Formula; Symmetry; System; Theory; Result
Cu3Be2Zn; P4/mmm; -; DFT (r2SCAN); E_form -0.11 eV per atom
YCuOSe; P4/nmm; -; r²SCAN shifted to the HSE06 gap; "computed energy difference ΔE (absorption onset minus band gap) 0.05 eV; direct absorption edge (α = 10 μm⁻¹) 3.43 eV; direct absorption coefficient at 589 nm 0.00 per μm; theoretical maximum power conversion efficiency of a 0.5 μm thick solar cell from direct absorption 12.2 %"
Ba2PtCu; P21/m; -; DFT (r2SCAN); "ε″ (interband, 0.5 eV) 17; ε″ (interband, 0.75 eV) 12; ε″ (interband, 1 eV) 13; ε″ (interband, 1.25 eV) 17; ε″ (interband, 1.5 eV) 16; ε″ (interband, 2 eV) 11"
LaAcNi₂Sb₂; P3̄m1; -; DFT (r2SCAN); "nickel electric field gradient (Vzz) 5.42 ×10²¹ V/m²; (Vxx − Vyy)/Vzz at the Ni site 0.00; Ni quadrupolar coupling magnitude 21.2 MHz; frequency of the uppermost Ni NQR line 10.6 MHz; antimony electric field gradient (Vzz) -4.64 ×10²¹ V/m²; (Vxx − Vyy)/Vzz at the Sb site 0.00"
Ca₂Ir₂Ge₂B; C2/m; -; DFT (r2SCAN); "real part ε1 of the complex permittivity for 633 nm light 5.4; imaginary part of the dielectric constant at a wavelength of 633 nm 11"
Mn₃Ge; Pm3̄m; uniaxially strained by +3% along [001]; WC; "element-resolved orbital moment for the most magnetic element 0.021 μB; E(ε) − E(0) 2.816 meV atom⁻¹; σ (uniaxial, tension positive) 2.976 GPa"
V₅SiC₂; I4/mcm; -; DFT (r2SCAN); "PDOS(EF) of vanadium 3d orbitals per eV per atom of V 0.56; PDOS(EF) of silicon 3p orbitals per eV per atom of Si 0.044; PDOS(EF) of carbon 2p orbitals per eV per atom of C 0.086"
yttrium francisite (YCu₃O₂(SeO₃)₂Cl); -; evaluated at temperature T = 300 K; DFT (r2SCAN); "lattice thermal conductivity 1.2 W/mK; isotopically pure κph 1.3 W/mK; κph with boundary scattering for 100 nm grains 1.2 W/mK; lattice contribution to the thermal diffusivity 0.53 mm²/s; isochoric heat capacity per unit volume 2.34 MJ/(m³ K); heat-capacity-weighted relative anharmonic linewidth (% of phonon frequency) 7.0"
BaAg₂VSeS₃; P1; -; DFT (r2SCAN); "barium electric field gradient (Vzz) -3.91 ×10²¹ V/m²; (Vxx − Vyy)/Vzz at the Ba site 0.82; Ba quadrupolar coupling magnitude 22.3 MHz; frequency of the uppermost Ba NQR line 12.3 MHz; vanadium electric field gradient (Vzz) -4.39 ×10²¹ V/m²; (Vxx − Vyy)/Vzz at the V site 0.08"
AgBiMo₄O₁₄; I4; -; DFT (r2SCAN); electron effective mass 4.10 m_e
BaAu₂SnSe₄; Ama2; -; r²SCAN+rVV10; "tin 5p occupation number per atom 2.1; selenium 4p occupation number per atom 4.7; mean energy of the filled selenium 4p states measured from the valence band edge -3.45 eV"
Li₃CeBi₂; P3̄m1; -; DFT (r2SCAN); bulk modulus B 39 GPa